DFT (r2SCAN) predicts that tetragonal V$_2$ScO$_4$ in I4$_1$/amd has a unit cell volume (28 atoms) of 315.0 Å³. DFT-PBE predicts that cubic Sn$_3$Mg$_8$Si in Pm-3m has a unit cell volume of 299.8 Å³ and a number of formula units Z of 1. MACE-MPA-0 (machine-learned potential) gives cubic Al$_3$Co$_5$ in Im-3m a unit cell volume of 182.6 Å³ and a number of formula units Z of 2. DFT (r2SCAN) predicts that monoclinic Zn$_2$SnTl$_2$Te$_4$ in C2/m has a unit cell volume of 578.7 Å³ and a number of formula units Z of 2.